Simulation summary

chalcopyrite copper aluminium disulphide (temperature: 300, mass of: Cu, mass: 30.4) was studied in Boltzmann equation in r2SCAN, with Cu's mass set to 30.4, where its share of κ_lat due to interband phonon tunnelling at room temperature (r2SCAN, Boltzmann equation, mass substitution on one element) equals 1.55 %, its four-phonon scattering fraction for heat-carrying modes at room temperature from the Boltzmann transport equation with r2SCAN and an altered atomic mass for one element equals 12.8 %, its phonon MFP at 50% κL accumulation at room temperature from the r2SCAN BTE with the atomic mass of one element modified equals 179.2 nm, its κph,a (300 K, r2SCAN BTE, modified mass for one atomic species) equals 11.36 W m⁻¹ K⁻¹, its r2SCAN lattice thermal conductivity κ_lat in the b direction at room temperature from the Boltzmann transport equation with one element's mass altered equals 11.36 W m⁻¹ K⁻¹ and its c-axis lattice thermal conductivity at room temperature from the Boltzmann transport equation in r2SCAN with the atomic mass of one element altered equals 11.89 W m⁻¹ K⁻¹.